Computed values

We ran DFT-r2SCAN on CoSbSc2 (P21/m) and found that its Sc 3d partial density of states at the Fermi level per eV per Sc atom is 0.052, its Co 3d partial density of states at the Fermi level per eV per Co atom is 0.054, its Sb 5s partial density of states at the Fermi level per eV per Sb atom is 0.002 and its Sb 5p partial density of states at the Fermi level per eV per Sb atom is 0.021.
When Nb3Te (Pm-3n) is calculated with r2SCAN-L, the near-Fermi-level density of states (DOS, window half-width ≈ 0.2 eV) is 0.566 states/eV per atom.
When struvite-type TlMgAsO4·6H2O is calculated with DFT-r2SCAN (remark: signs depend on the cell's orientation), the second-order NLO tensor element d33 is -2.04 pm/V, the second-order NLO tensor element d32 is 1.40 pm/V and the second-order NLO tensor element d31 is 0.15 pm/V.
We ran DFT-r2SCAN on HfMgPt2Sb2 (I-42d) and found that its modulus of rigidity is 56.8 GPa, its Young's modulus E is 148 GPa, its Poisson's ratio σ is 0.30, its ρ is 10.9 g cm⁻³, its inverse volume compressibility is 123 GPa and its elastic anisotropy index Aᵁ is 0.14.